DFT results

r2SCAN meta-GGA gives SmCoSi in P4/nmm an electric field gradient Vzz at Co of -4.38 ×10²¹ V/m², a Co-site field-gradient asymmetry parameter of 0.86, a size of the Co NMR quadrupolar coupling CQ of 44.5 MHz, a highest nuclear quadrupole resonance frequency of cobalt of 8.77 MHz, an electric field gradient Vzz at Si of 0.89 ×10²¹ V/m² and a Si-site field-gradient asymmetry parameter of 0.36.
r2SCAN meta-GGA gives Y₂Ni₂Ga₇Ge in #107 an electric field gradient Vzz at Ge of 13.1 ×10²¹ V/m², a Ge-site field-gradient asymmetry parameter of 0.00, a size of the Ge NMR quadrupolar coupling CQ of 62.2 MHz and a highest nuclear quadrupole resonance frequency of germanium of 10.4 MHz.
r2SCAN+rVV10 predicts that C₁₅H₁₄N₂OS₂ in #2 has an electric field gradient Vzz at O of -15.2 ×10²¹ V/m², an O-site field-gradient asymmetry parameter of 0.13, a size of the O NMR quadrupolar coupling CQ of 9.38 MHz and a highest nuclear quadrupole resonance frequency of oxygen of 2.81 MHz.
r2SCAN meta-GGA predicts that ordered YMg₀.₇₅Cd₀.₂₅ in #123 has an electric field gradient Vzz at Cd of -3.41 ×10²¹ V/m² and a Cd-site field-gradient asymmetry parameter of 0.00.
r2SCAN meta-GGA gives ZrRh₃Al₂ in #123 an electric field gradient Vzz at Zr of -7.02 ×10²¹ V/m², a Zr-site field-gradient asymmetry parameter of 0.00, a size of the Zr NMR quadrupolar coupling CQ of 29.9 MHz, a highest nuclear quadrupole resonance frequency of zirconium of 8.96 MHz, an electric field gradient Vzz at Al of -0.32 ×10²¹ V/m² and an Al-site field-gradient asymmetry parameter of 0.00.
r2SCAN meta-GGA gives Zr₂Nb₄Ga₃C₃ in #15 an electric field gradient Vzz at Zr of 1.94 ×10²¹ V/m², a Zr-site field-gradient asymmetry parameter of 0.65, a size of the Zr NMR quadrupolar coupling CQ of 8.25 MHz and a highest nuclear quadrupole resonance frequency of zirconium of 2.31 MHz.
r2SCAN meta-GGA gives Ba₂RhIrZn₆ in #166 an electric field gradient Vzz at Ba of -0.84 ×10²¹ V/m², a Ba-site field-gradient asymmetry parameter of 0.00, a size of the Ba NMR quadrupolar coupling CQ of 4.79 MHz, a highest nuclear quadrupole resonance frequency of barium of 2.40 MHz, an electric field gradient Vzz at Rh of 3.25 ×10²¹ V/m² and a Rh-site field-gradient asymmetry parameter of 0.00.
r2SCAN+rVV10 gives RbLiGa₂Cl₈ in #148 an electric field gradient Vzz at Rb of 0.22 ×10²¹ V/m², a Rb-site field-gradient asymmetry parameter of 0.00, a size of the Rb NMR quadrupolar coupling CQ of 0.723 MHz, a highest nuclear quadrupole resonance frequency of rubidium of 0.362 MHz, an electric field gradient Vzz at Li of -0.009 ×10²¹ V/m² and a Li-site field-gradient asymmetry parameter of 0.00.
r2SCAN+rVV10 gives AgPd₃Te₆ in #146 an electric field gradient Vzz at Ag of 3.71 ×10²¹ V/m² and an Ag-site field-gradient asymmetry parameter of 0.00.
r2SCAN meta-GGA predicts that CaPtIn6 in P4/mmm has an electric field gradient Vzz at Ca of 1.50 ×10²¹ V/m², a Ca-site field-gradient asymmetry parameter of 0.00, a size of the Ca NMR quadrupolar coupling CQ of 1.48 MHz and a highest nuclear quadrupole resonance frequency of calcium of 0.317 MHz.
r2SCAN+rVV10 predicts that ZnIn2Cl4 in P21 has an electric field gradient Vzz at Zn of -1.11 ×10²¹ V/m², a Zn-site field-gradient asymmetry parameter of 0.69, a size of the Zn NMR quadrupolar coupling CQ of 3.27 MHz and a highest nuclear quadrupole resonance frequency of zinc of 0.911 MHz.
r2SCAN meta-GGA gives Y₂CuGa in #123 an electric field gradient Vzz at Ga of 1.81 ×10²¹ V/m², a Ga-site field-gradient asymmetry parameter of 0.00, a size of the Ga NMR quadrupolar coupling CQ of 7.49 MHz and a highest nuclear quadrupole resonance frequency of gallium of 3.74 MHz.
r2SCAN+rVV10 gives NaSn₂IBr₄ in #12 an electric field gradient Vzz at Na of 0.29 ×10²¹ V/m², a Na-site field-gradient asymmetry parameter of 0.69, a size of the Na NMR quadrupolar coupling CQ of 0.732 MHz, a highest nuclear quadrupole resonance frequency of sodium of 0.394 MHz, an electric field gradient Vzz at Sn of 7.01 ×10²¹ V/m² and a Sn-site field-gradient asymmetry parameter of 0.36.
r2SCAN meta-GGA predicts that Cu3Au8Al2 in C2/m has an electric field gradient Vzz at Al of -1.22 ×10²¹ V/m², an Al-site field-gradient asymmetry parameter of 0.09, a size of the Al NMR quadrupolar coupling CQ of 4.33 MHz and a highest nuclear quadrupole resonance frequency of aluminum of 1.30 MHz.
r2SCAN+U gives Ba₂Bi₂CuMgF₁₄ in #15 an electric field gradient Vzz at Mg of -1.91 ×10²¹ V/m², a Mg-site field-gradient asymmetry parameter of 0.57, a size of the Mg NMR quadrupolar coupling CQ of 9.19 MHz and a highest nuclear quadrupole resonance frequency of magnesium of 2.61 MHz.
r2SCAN meta-GGA gives Pt3InGa2 in P21/m an electric field gradient Vzz at In of 7.79 ×10²¹ V/m², an In-site field-gradient asymmetry parameter of 0.50, a size of the In NMR quadrupolar coupling CQ of 145 MHz and a highest nuclear quadrupole resonance frequency of indium of 23.7 MHz.
r2SCAN meta-GGA gives Ba₇Ge(BO₃)₆ in #148 an electric field gradient Vzz at Ge of -0.43 ×10²¹ V/m², a Ge-site field-gradient asymmetry parameter of 0.00, a size of the Ge NMR quadrupolar coupling CQ of 2.05 MHz, a highest nuclear quadrupole resonance frequency of germanium of 0.342 MHz, an electric field gradient Vzz at B of 2.54 ×10²¹ V/m² and a B-site field-gradient asymmetry parameter of 0.39.
r2SCAN meta-GGA gives NaOsAsO₆ in #5 an electric field gradient Vzz at As of 3.56 ×10²¹ V/m², an As-site field-gradient asymmetry parameter of 0.66, a size of the As NMR quadrupolar coupling CQ of 26.8 MHz and a highest nuclear quadrupole resonance frequency of arsenic of 14.3 MHz.
r2SCAN meta-GGA gives Ca2RhGa7 in P-4m2 an electric field gradient Vzz at Ca of -0.93 ×10²¹ V/m², a Ca-site field-gradient asymmetry parameter of 0.28, a size of the Ca NMR quadrupolar coupling CQ of 0.918 MHz, a highest nuclear quadrupole resonance frequency of calcium of 0.195 MHz, an electric field gradient Vzz at Rh of -5.05 ×10²¹ V/m² and a Rh-site field-gradient asymmetry parameter of 0.00.
r2SCAN meta-GGA gives GaTi4S8 in F-43m an electric field gradient Vzz at Ga of -0.08 ×10²¹ V/m², a Ga-site field-gradient asymmetry parameter of 0.00, a size of the Ga NMR quadrupolar coupling CQ of 0.334 MHz, a highest nuclear quadrupole resonance frequency of gallium of 0.167 MHz, an electric field gradient Vzz at Ti of 1.80 ×10²¹ V/m² and a Ti-site field-gradient asymmetry parameter of 0.03.
r2SCAN meta-GGA gives AcAsO in Cmcm an electric field gradient Vzz at O of -0.52 ×10²¹ V/m², an O-site field-gradient asymmetry parameter of 0.60, a size of the O NMR quadrupolar coupling CQ of 0.323 MHz and a highest nuclear quadrupole resonance frequency of oxygen of 0.091 MHz.
r2SCAN+rVV10 predicts that In₂NbCl₄F₂ in #12 has an electric field gradient Vzz at In of -2.17 ×10²¹ V/m², an In-site field-gradient asymmetry parameter of 0.09, a size of the In NMR quadrupolar coupling CQ of 40.5 MHz, a highest nuclear quadrupole resonance frequency of indium of 6.74 MHz, an electric field gradient Vzz at Nb of -4.14 ×10²¹ V/m² and a Nb-site field-gradient asymmetry parameter of 0.09.
r2SCAN+rVV10 gives C16H14CdN6S4 in P-1 an electric field gradient Vzz at Cd of 8.82 ×10²¹ V/m² and a Cd-site field-gradient asymmetry parameter of 0.12.
r2SCAN meta-GGA predicts that Fr(NH₃)NH₂ in #62 has an electric field gradient Vzz at Fr of -13.8 ×10²¹ V/m² and a Fr-site field-gradient asymmetry parameter of 0.08.
r2SCAN meta-GGA predicts that MgIrZnSi in #164 has an electric field gradient Vzz at Mg of -0.03 ×10²¹ V/m², an electric field gradient Vzz at Zn of -3.27 ×10²¹ V/m², a Zn-site field-gradient asymmetry parameter of 0.00, a size of the Zn NMR quadrupolar coupling CQ of 9.63 MHz, a highest nuclear quadrupole resonance frequency of zinc of 2.89 MHz and an electric field gradient Vzz at Si of 7.64 ×10²¹ V/m².
r2SCAN meta-GGA predicts that Cu₂GaTe₂S in #9 has an electric field gradient Vzz at Ga of -2.95 ×10²¹ V/m², a Ga-site field-gradient asymmetry parameter of 0.50, a size of the Ga NMR quadrupolar coupling CQ of 12.2 MHz, a highest nuclear quadrupole resonance frequency of gallium of 6.35 MHz, an electric field gradient Vzz at S of 5.83 ×10²¹ V/m² and a S-site field-gradient asymmetry parameter of 0.15.
r2SCAN meta-GGA gives Sc2CuZn5 in Cmcm an electric field gradient Vzz at Cu of 3.22 ×10²¹ V/m², a Cu-site field-gradient asymmetry parameter of 0.60, a size of the Cu NMR quadrupolar coupling CQ of 17.1 MHz and a highest nuclear quadrupole resonance frequency of copper of 9.06 MHz.
r2SCAN meta-GGA predicts that Cr₂MnCo in #47 has an electric field gradient Vzz at Mn of 2.26 ×10²¹ V/m², a Mn-site field-gradient asymmetry parameter of 0.86, a size of the Mn NMR quadrupolar coupling CQ of 18.0 MHz, a highest nuclear quadrupole resonance frequency of manganese of 4.87 MHz, an electric field gradient Vzz at Co of 1.66 ×10²¹ V/m² and a Co-site field-gradient asymmetry parameter of 0.38.
r2SCAN meta-GGA predicts that BaSrCaMg in #99 has an electric field gradient Vzz at Mg of 0.11 ×10²¹ V/m², a Mg-site field-gradient asymmetry parameter of 0.00, a size of the Mg NMR quadrupolar coupling CQ of 0.531 MHz and a highest nuclear quadrupole resonance frequency of magnesium of 0.159 MHz.
r2SCAN+U gives BaCu2V2O8 in I-42d an electric field gradient Vzz at Cu of -17.2 ×10²¹ V/m², a Cu-site field-gradient asymmetry parameter of 0.13, a size of the Cu NMR quadrupolar coupling CQ of 91.6 MHz and a highest nuclear quadrupole resonance frequency of copper of 45.9 MHz.
r2SCAN meta-GGA predicts that EuSbBS₄ in #62 has an electric field gradient Vzz at Eu of -4.08 ×10²¹ V/m², a Eu-site field-gradient asymmetry parameter of 0.69, a size of the Eu NMR quadrupolar coupling CQ of 89.1 MHz, a highest nuclear quadrupole resonance frequency of europium of 24.8 MHz, an electric field gradient Vzz at Sb of -28.7 ×10²¹ V/m² and a Sb-site field-gradient asymmetry parameter of 0.43.
r2SCAN meta-GGA predicts that Ni₃Al₉Si in #194 has an electric field gradient Vzz at Si of -2.53 ×10²¹ V/m² and a Si-site field-gradient asymmetry parameter of 0.00.